First-principles data

According to HSE06 hybrid DFT, BaPdAgZn (R3m) has a volume of the conventional unit cell (hexagonal axes) of 304.9 Å³ and a number of atoms in the cell of 12.
At the r2SCAN meta-GGA level, CdSc4P4S (R3m) shows a volume of the conventional unit cell (hexagonal axes, 30 atoms) of 775.5 Å³ and a volume per atom of 25.85 Å³.